First-principles data

1. sodium arsenide (Na3As) (space group P63cm, #185): HSE06 calculated band gap 0.72 eV
2. LiC2O2 (space group C2/m, #12), +2% biaxial strain in the (010) plane: HISS calculated band gap 4.24 eV
3. Li2VB4 (space group R-3m, #166): r2SCAN calculated band gap 0.00 eV
4. ordered In0.5Ga0.5S0.25Se0.75 (space group R3m, #160): r2SCAN0+SOC calculated band gap 2.15 eV
5. Sm2Te (space group R-3m, #166): HSE06 (remark: 4f levels left out) calculated band gap 0.00 eV
6. Rb2CoO3 (space group Cmce, #64): HSE06 calculated band gap 3.10 eV
7. SrNiSeO6 (space group P312, #149), at 4 GPa: B3PW91 calculated band gap 3.38 eV
8. K2VO2F3 (space group Pnma): HSE06 calculated band gap 4.80 eV
9. orthorhombic gadolinium scandate: HSE06 calculated band gap 6.19 eV
10. K2CdHfS4 (space group P2/m): HSE06 calculated band gap 1.92 eV
11. In2SnPb (space group I-4m2, #119): HSE06 calculated band gap 0.00 eV
12. PtPdCuSn (space group I-4m2): LDA calculated band gap 0.00 eV